First-principles data

In the lab, Ti2MgO5 (Cmcm) shows a density of 3.58 g/cm³. With DFT-r2SCAN, we obtain for pseudobrookite Ti2MgO5 a density of 3.66 g/cm³, an energy above competing phases of -2 meV/atom and a cohesive energy of 6.44 eV/atom. Calculations on Zn substituting for Al in ScIn2AlO6 (R3) (1 in 4) with DFT-PBE yield a calculated widest gap near the Fermi level of 2.196 eV and a calculated gap between filled and empty levels of 0.000 eV. Calculations on Li2PdO3 (C2/m) with DFT-PBE yield a density of 4.99 g/cm³, an energy above competing phases of -114 meV/atom and a cohesive energy of 4.01 eV/atom. In the lab, LiF (NaCl type, Fm-3m) shows a static permittivity of 9.2. With DFT-r2SCAN, we obtain for wurtzite LiF a static dielectric constant of 4. With DFT-r2SCAN, we obtain for AlCuPt2 (I-4m2) a bulk modulus of 209 GPa. As measured, CaMg2Bi2 (P-3m1) has a density of 5.8 g/cm³ (Al2CaSi2 type, direct density measurement). Calculations on CaMg2Bi2 (P-3m1) with r2SCAN+rVV10 yield a density of 5.66 g/cm³, an energy above competing phases of -93 meV/atom and a cohesive energy of 2.89 eV/atom. Calculations on a (11-20)-oriented surface of Al4CoRu (R-3m) (6.1 Å film) with PET-OMat-S (machine-learned potential) yield a surface energy of 1.4 J/m². Calculations on La2FeReN5 (P4/mcc) with DFT-r2SCAN yield a volume of 13 Å³ per atom. With derived from perturbation theory for the dielectric response (r2SCAN), we obtain for TaO2I (Cmcm) a largest principal Born charge of Ta of 9.79 e and a largest principal refractive index of 2.56. Calculations on BaLi2S2 (I4/mmm) with r2SCAN+rVV10 yield a density of 3.57 g/cm³, an energy above competing phases of 14 meV/atom and a cohesive energy of 4.20 eV/atom. With r2SCAN+rVV10, we obtain for Na6PS5I (F-43m) a formation energy of -1.1 eV per atom. Measurements on TiO2 (I41/amd) find a refractive index of 2.5 (anatase) and a size of the birefringence of 0.073 (anatase, at 589 nm, uniaxial negative). Calculations on anatase TiO2 (I41/amd) with DFT-PBEsol yield a long-wavelength refractive index (mean over directions) of 2.591 and a birefringence (extraordinary less ordinary index) of -0.113. With DFT-r2SCAN, we obtain for sanbornite (BaSi2O5) an electronic permittivity of 2.63, a lowest optical vibration at Γ of 53 cm⁻¹ and a highest vibration at Γ, with the longitudinal shift of 1175 cm⁻¹. Calculations on Ir2Ru3Sc8 (Pm-3m) with DFT-PBE yield a density of 6.67 g/cm³, an energy above competing phases of 69 meV/atom, a cohesive energy of 5.79 eV/atom and a states at Fermi level of 0.32 per eV per atom. Calculations on AgCaBr3 (R3c) with r2SCAN+rVV10 yield a volume of 29 Å³ per atom. With DFT-HSE06, we obtain for CaHfN2 (I41/amd) a formation energy of -1.5 eV per atom.